Calculated properties

crystal  symmetry  system  method  remark  result
Ca2Ni3Cu4 intermetallic  Fmmm  -  r2SCAN  elastically unstable  density 6.44 g cm⁻³
CaIrNiP2 (calcium iridium nickel phosphide)  I-4m2  As(P), 1 in 10  HSE06  -  substitutional energy 0.4 eV
magnesium indium oxide (MgIn2O4)  Cm  -  r2SCAN  -  formation energy relative to the convex hull 35 meV per atom; cohesion energy 4.69 eV per atom; density 6.01 g cm⁻³
AlS5SbSr2  Cmc2_1  -  r2SCAN  -  highest frozen-ion linear electro-optic coefficient 0.91 pm/V
La2CuAlSe5 (lanthanum copper aluminum selenide)  Cmc2_1  -  r2SCAN  -  mean atomic volume 24 Å^3/atom
S2Sb3  R-3m  -  SCAN  doubtful: it includes the strain energy of another functional's geometry  E_form -0.1 eV per atom
BaAgAs (barium silver arsenide)  P6_3/mmc  V(Ba), in the growth that favours it most  r2SCAN+rVV10 with HSE06 band edges  -  formation energy E_f of the defect with charge 0 for a Fermi level at the top of the valence band 1.37 eV; formation energy E_f of the defect with charge -1 for a Fermi level at the top of the valence band 1.38 eV; formation energy E_f of the defect with charge -2 for a Fermi level at the top of the valence band 1.40 eV
Ti3Fe8Pt intermetallic  P3m1  -  r2SCAN  -  d ln M/d ln V 1.10; B 154 GPa